Computed values

| formula | space group | method | result |
|---|---|---|---|
| barium cerium copper sulfide (BaCeCuS4) | P21/m | r²SCAN | unscreened intraband plasma energy 2.07 eV; lowest unscreened intraband plasma energy over electric-field directions 0.07 eV; lowest plasmon energy 13.83 eV; total solar absorptance of an opaque surface 65 %; daylight transmission at 10 nm thickness 69 %; spectral width of the hyperbolic regime 0.12 eV |
| SrCu2Zn | R-3m | r²SCAN | V_zz(Sr) -6.99 ×10²¹ V/m²; asymmetry parameter η of the Sr EFG tensor 0.00; magnitude of C_Q(Sr) 51.5 MHz; Sr NQR frequency ν_NQR (highest line) 8.59 MHz; V_zz(Cu) 6.18 ×10²¹ V/m²; asymmetry parameter η of the Cu EFG tensor 0.00 |